r2SCAN+rVV10 predicts that hexagonal Bi2MnHo6 (P-62m) has a sizes of spin moments without 4f moments (with spin-orbit coupling, Ho) of 0.33 μB, a sizes of spin moments without 4f moments (with spin-orbit coupling, Mn) of 3.66 μB and a net spin moment without 4f moments (with spin-orbit coupling) of 1.06 μB per formula unit.